| Compound | Space group | System | Theory | Lattice contribution to the thermal conductivity along a within one grain of size 100 nm [W/(m·K)] | Phonon thermal conductivity in the b direction inside one 100 nm grain [W/(m·K)] | Lattice thermal conductivity along the c axis within a single 100 nm grain [W/(m·K)] |
|---|---|---|---|---|---|---|
| double perovskite NaGdMgWO6 | - | 300 K | r2SCAN meta-GGA | 2.7 | 2.9 | 2.3 |
| monoclinic MgCo3MnO8 | C2 | 300 K | r²SCAN+U | 20 | 21 | 12 |